Computed values

We ran LDA on CsKS (F-43m) and found that its unit cell volume is 436.1 Å³ and its number of formula units Z is 4. We ran GFN1-xTB (tight binding) on CGe$_3$Si$_4$ (Pm, #6) and found that its volume of the conventional unit cell (8 atoms) is 157.9 Å³ and its volume per atom is 19.74 Å³. When CsSnI3 (Pnma) is calculated with PBE+D3 (remark: it relaxed far from the starting structure), the cell volume V (20 atoms) is 918.8 Å³ and the volume per atom is 45.94 Å³. When rock-salt YAs (Fm-3m) is calculated with r²SCAN, the unit-cell volume is 197.6 Å³ and the number of formula units Z is 4.